W₃Zn₂CdGa₆ [Fmmm] by HSE12 -> calculated E_gap 0.00 eV
Rb₂WClF₆ [P1] by r2SCAN+U -> electron effective mass m* 28.00 m_e
wurtzite AlN [P63mc], vacancy of Al next to interstitial H by HSE06 -> net spin moment at charge -1 1 Bohr magnetons, net spin moment at charge -2 0 Bohr magnetons
Ti₃RuCu₂ [P4/mmm] by r2SCAN -> real part of the dielectric function at 633 nm 2.5, dielectric loss factor ε″ at 633 nm wavelength 18
Sc₄NbN₅ [Immm] by r2SCAN (remark: metallic, and in good metals electrons carry most of the heat) -> K/G 1.32, longitudinal acoustic velocity 9.64 km/s, speed of sound (transverse waves) 5.92 km/s, average sound velocity 6.53 km/s, θ_D 871 K, theoretical minimum κ_L 2.4 W/m-K
InCr₃Se₃ [P6₃/m] by r2SCAN+SOC -> MAE per unit volume -0.54 MJ/m³, magnetic anisotropy energy (MAE) -0.17 meV per magnetic atom
Ca3Sn2O7 [Cmc21] by r2SCAN -> √⟨u²⟩ per Cartesian component for Ca at 298 K 0.081 angstrom, √⟨u²⟩ per Cartesian component for Sn at 298 K 0.057 angstrom, √⟨u²⟩ per Cartesian component for O at 298 K 0.084 angstrom
Sc₂CuSi₂ [C2/m] by r2SCAN -> bulk modulus B_0 115 GPa
La₆RhIr₂Au [R3] by r2SCAN -> Drude plasma energy ħΩ_p 1.84 eV, square root of the mean-square Fermi velocity 2.51 ×10⁵ m/s, product of electrical resistivity ρ and carrier mean free path λ 38.9 ×10⁻¹⁶ Ω m², lowest Drude plasma frequency 1.82 eV, max. plasma freq. 1.88 eV, ρ_0λ along the best axis 38.9 ×10⁻¹⁶ Ω m²
GdPd₂Ge₂ [I4/mmm] by r2SCAN -> volume-normalised absorption cross-section of a small spherical particle in water over 400–700 nm 24 μm²/μm³, volume-normalised absorption cross-section of a small spherical particle in water over 700–1350 nm 6.7 μm²/μm³
Ruddlesden-Popper Rb₃Cd₂Cl₇ by r2SCAN+rVV10 (remark: has imaginary modes) -> frequency of the most unstable phonon mode -33 cm⁻¹, highest phonon frequency ω_max 307 cm⁻¹, zone-center wavenumber ν_LO of the highest longitudinal mode 291 cm⁻¹
ordered PbSbO₂Br₀.₅Cl₀.₅ [Amm2] by r2SCAN -> enthalpy of formation -1.42 eV per atom
Zr₄Mn₃Rh [Pmmm] by r2SCAN -> enthalpy of formation -0.20 eV per atom
Y₆ZnS₄ [Cmcm] by r2SCAN -> volume per atom 23.0 Å³ per atom
Ti₄NiRh₃ [P4/mmm] by r2SCAN -> Drude plasma energy ħΩ_p 4.67 eV, square root of the mean-square Fermi velocity 3.22 ×10⁵ m/s, product of electrical resistivity ρ and carrier mean free path λ 7.88 ×10⁻¹⁶ Ω m², lowest Drude plasma frequency 4.56 eV, max. plasma freq. 4.87 eV, ρ_0λ along the best axis 7.55 ×10⁻¹⁶ Ω m²
TiSCl [Pmmn], wavelength: 633, thickness: 10 by r2SCAN -> minimum ħω_p over polarizations 0.56 eV, ratio of the second-largest to the largest principal plasma energy 0.62, spectral width of the transparent region above the lowest plasmon frequency 0.00 eV, reflectivity R(λ = 633 nm) 19 %, localised surface plasmon Q factor (−ε_1/ε_2) for 633 nm light 0.00, CIELAB L* 55